Calculated properties

[r2SCAN+rVV10] NH4V3O8 in P2_1/m, monoclinic: effective electron mass in the b direction = 1.9 m₀, electron effective mass along a = 2.3 m₀
[DFT-r2SCAN] zirconium dioxide in C2/m, monoclinic: effective electron mass in the b direction = 1.4 m₀, electron eff. mass (3° off the (100) normal) = 3.1 m₀, electron effective mass at 3° from the c axis = 7.7 m₀
[r2SCAN+rVV10] NaOH·4H2O in P212121: effective electron mass in the b direction = 0.50 m₀, electron effective mass along a = 0.53 m₀, conduction-band effective mass along c = 0.58 m₀
[DFT-r2SCAN] Rb2KHgF6 in P-1, triclinic: electron effective mass at 18° from the c axis = 5.2 m₀, effective mass mn* for electrons 19° away from the a axis = 6.5 m₀
[r2SCAN+U] CoNb3(PO4)6 in P1, triclinic: effective mass mn* for electrons 6° away from [011] = 48 m₀
[r2SCAN+U] NaZr2VF11 in C2/m: conduction-band effective mass along c = 2.1 m₀
[r2SCAN+rVV10] Na2LiTlCl6 in R3: electron eff. mass (ab plane) = 1.6 m₀, conduction-band effective mass along c = 1.7 m₀
[r2SCAN+U] Cr(SO4)F in P-1, triclinic: me* at 9° from the ab-plane normal = 2.3 m₀, effective mass mn* for electrons 9° away from [1−10] = 2.4 m₀, effective mass mn* for electrons 3° away from [110] = 21 m₀
[r2SCAN+rVV10] SiBr2F10 in P2_1/c, monoclinic: conduction-band effective mass along c = 2.3 m₀, effective electron mass in the b direction = 2.6 m₀, conduction-band effective mass along the bc-plane normal = 3.1 m₀
[r2SCAN+U+rVV10] YCrBr6 in C2, monoclinic: effective mass mn* for electrons 7° away from [101] = 1.4 m₀, effective electron mass in the b direction = 4.7 m₀, effective mass mn* for electrons 6° away from [10−1] = 20 m₀
[DFT-r2SCAN] Tl2V8O21 in C2/m, monoclinic: effective electron mass in the b direction = 0.63 m₀, electron effective mass along a = 8.1 m₀
[r2SCAN+rVV10] KHIF in Cm: electron eff. mass (11° off the (100) normal) = 0.31 m₀, effective electron mass in the b direction = 0.36 m₀, electron effective mass at 11° from the c axis = 0.43 m₀